compound; space group; method; remark; bulk over shear modulus; longitudinal sound speed [km/s]; transverse sound speed [km/s]; mean sound speed [km/s]; Debye temperature [K]; minimum lattice thermal conductivity [W/(m K)]
Hf2Ti3Zn3; Pmmm; r²SCAN; metallic, and in good metals electrons carry most of the heat; 2.01; 4.58; 2.50; 2.79; 322; 0.80